DFT results

## LuSn2 [Cmcm, orthorhombic]
r²SCAN results
ρ_calc: 9.13 g/cm³
E_compound − E_competing phases: -24 meV per atom
energy of cohesion: 4.12 eV/atom
density of states at the Fermi level: 0.37 per eV per atom